formula  space group  functional  result
Au3 La1 Zn1  No. 62  DFT (r2SCAN)  volume of the unit cell (Z = 4) 418.6 Å³
MgBe2As2  P-3m1  B1WC  unit cell volume (Z = 1) 78.07 Å³
Fe1 O8 Ta1 V2  No. 8  r2SCAN+U  volume of the conventional unit cell (Z = 2) 293.5 Å³
MnFe2Ni3  P2/m  DFT-PBEsol  conventional cell volume (Z = 1) 64.65 Å³